DFT results

crystal; method; remark; result
amorphous Zr70La16Si14 oxide; r²SCAN+rVV10; a learned potential made the glass; "harmonic phonon specific heat at 100 K 0.181 J g⁻¹ K⁻¹; harmonic phonon specific heat at 150 K 0.279 J g⁻¹ K⁻¹; harmonic phonon specific heat at 200 K 0.354 J g⁻¹ K⁻¹; harmonic phonon specific heat at 250 K 0.409 J g⁻¹ K⁻¹; harmonic phonon specific heat at 300 K 0.450 J g⁻¹ K⁻¹; harmonic phonon specific heat at 400 K 0.503 J g⁻¹ K⁻¹"
amorphous Ga26Ge12Se62; r²SCAN+rVV10; a learned potential made the glass; "harmonic phonon specific heat at 100 K 0.220 J g⁻¹ K⁻¹; harmonic phonon specific heat at 150 K 0.267 J g⁻¹ K⁻¹; harmonic phonon specific heat at 200 K 0.291 J g⁻¹ K⁻¹; harmonic phonon specific heat at 250 K 0.303 J g⁻¹ K⁻¹; harmonic phonon specific heat at 300 K 0.311 J g⁻¹ K⁻¹; harmonic phonon specific heat at 400 K 0.318 J g⁻¹ K⁻¹"
amorphous Sb27Ge19Se54; r²SCAN+rVV10; a learned potential made the glass; "harmonic phonon specific heat at 100 K 0.206 J g⁻¹ K⁻¹; harmonic phonon specific heat at 150 K 0.240 J g⁻¹ K⁻¹; harmonic phonon specific heat at 200 K 0.255 J g⁻¹ K⁻¹; harmonic phonon specific heat at 250 K 0.263 J g⁻¹ K⁻¹; harmonic phonon specific heat at 300 K 0.268 J g⁻¹ K⁻¹; harmonic phonon specific heat at 400 K 0.273 J g⁻¹ K⁻¹"
amorphous Fe57B20Hf13W10; r2SCAN; a learned potential made the glass; "harmonic phonon specific heat at 100 K 0.163 J g⁻¹ K⁻¹; harmonic phonon specific heat at 150 K 0.219 J g⁻¹ K⁻¹; harmonic phonon specific heat at 200 K 0.252 J g⁻¹ K⁻¹; harmonic phonon specific heat at 250 K 0.273 J g⁻¹ K⁻¹; harmonic phonon specific heat at 300 K 0.287 J g⁻¹ K⁻¹; harmonic phonon specific heat at 400 K 0.304 J g⁻¹ K⁻¹"
amorphous Fe71B19P10; r2SCAN; a learned potential made the glass; "harmonic phonon specific heat at 500 K 0.522 J g⁻¹ K⁻¹; harmonic phonon specific heat at 600 K 0.531 J g⁻¹ K⁻¹"
non-crystalline Bi₀.₆₈Nb₀.₂Ti₀.₁₂O₁.₇₆; r²SCAN+rVV10; a learned potential made the glass; "harmonic phonon specific heat at 500 K 0.325 J g⁻¹ K⁻¹; harmonic phonon specific heat at 600 K 0.333 J g⁻¹ K⁻¹"
amorphous Hf80Ta20 oxide; r²SCAN+rVV10; a learned potential made the glass; "harmonic phonon specific heat at 500 K 0.324 J g⁻¹ K⁻¹; harmonic phonon specific heat at 600 K 0.335 J g⁻¹ K⁻¹"
a-W₀.₆₈Fe₀.₁₆Mo₀.₁₆; r2SCAN; "a learned potential made the glass; some cells are partly ordered"; "harmonic phonon specific heat at 100 K 0.113 J g⁻¹ K⁻¹; harmonic phonon specific heat at 150 K 0.138 J g⁻¹ K⁻¹; harmonic phonon specific heat at 200 K 0.150 J g⁻¹ K⁻¹; harmonic phonon specific heat at 250 K 0.156 J g⁻¹ K⁻¹; harmonic phonon specific heat at 300 K 0.159 J g⁻¹ K⁻¹; harmonic phonon specific heat at 400 K 0.162 J g⁻¹ K⁻¹"
amorphous Si63B22Zn15 oxide; r²SCAN+rVV10; a learned potential made the glass; "harmonic phonon specific heat at 500 K 0.920 J g⁻¹ K⁻¹; harmonic phonon specific heat at 600 K 0.982 J g⁻¹ K⁻¹"
non-crystalline SiBOxNy (Si:B = 61:39, O:N = 77:23); r²SCAN+rVV10; a learned potential made the glass; "harmonic phonon specific heat at 100 K 0.259 J g⁻¹ K⁻¹; harmonic phonon specific heat at 150 K 0.413 J g⁻¹ K⁻¹; harmonic phonon specific heat at 200 K 0.549 J g⁻¹ K⁻¹; harmonic phonon specific heat at 250 K 0.668 J g⁻¹ K⁻¹; harmonic phonon specific heat at 300 K 0.771 J g⁻¹ K⁻¹; harmonic phonon specific heat at 400 K 0.933 J g⁻¹ K⁻¹"
a-Fe₀.₇₄Si₀.₁B₀.₁₆; r2SCAN; a learned potential made the glass; "harmonic phonon specific heat at 500 K 0.513 J g⁻¹ K⁻¹; harmonic phonon specific heat at 600 K 0.522 J g⁻¹ K⁻¹"
non-crystalline Si–N–H (60 at.% Si, 19 at.% N and 21 at.% H, 2.312 g/cm3); r²SCAN+rVV10; a learned potential made the glass; "harmonic phonon specific heat at 100 K 0.267 J g⁻¹ K⁻¹; harmonic phonon specific heat at 150 K 0.437 J g⁻¹ K⁻¹; harmonic phonon specific heat at 200 K 0.580 J g⁻¹ K⁻¹; harmonic phonon specific heat at 250 K 0.695 J g⁻¹ K⁻¹; harmonic phonon specific heat at 300 K 0.785 J g⁻¹ K⁻¹; harmonic phonon specific heat at 400 K 0.913 J g⁻¹ K⁻¹"